- Ni3Pd3Sn2 (Pmmm): r2SCAN nearest neighbours (Ni–Pd) 2.66 Å, nearest neighbours (Ni–Sn) 2.68 Å
- LiLaEuSe3 (C2/m): r2SCAN+rVV10 nearest neighbours (Li–Se) 2.60 Å, nearest neighbours (La–Se) 2.94 Å, nearest neighbours (Eu–Se) 3.11 Å